{"compound": "triclinic BiNiO3", "method": "r2SCAN+U and PBEsol+U", "wavenumber of the most intense infrared band [cm-1]": 381, "infrared intensity IIR of the strongest IR-active phonon [km/mol]": 317, "total intensity of the IR-active modes [km/mol]": 3581, "highest infrared-active longitudinal optical mode frequency [cm-1]": 576}
{"compound": "V3MoO6", "space_group": "R3", "method": "PBEsol+U", "wavenumber of the most intense infrared band [cm-1]": 467, "infrared intensity IIR of the strongest IR-active phonon [km/mol]": 4930, "total intensity of the IR-active modes [km/mol]": 10305, "highest infrared-active longitudinal optical mode frequency [cm-1]": 663}
{"compound": "MgInAlSe4", "space_group": "I-4", "method": "r2SCAN+rVV10 and r2SCAN", "wavenumber of the most intense infrared band [cm-1]": 370, "infrared intensity IIR of the strongest IR-active phonon [km/mol]": 564, "total intensity of the IR-active modes [km/mol]": 1881, "highest infrared-active longitudinal optical mode frequency [cm-1]": 392}
{"compound": "Rb2S3", "space_group": "Cmc21", "method": "r2SCAN+rVV10 and r2SCAN", "wavenumber of the most intense infrared band [cm-1]": 447, "infrared intensity IIR of the strongest IR-active phonon [km/mol]": 222, "total intensity of the IR-active modes [km/mol]": 518, "highest infrared-active longitudinal optical mode frequency [cm-1]": 466}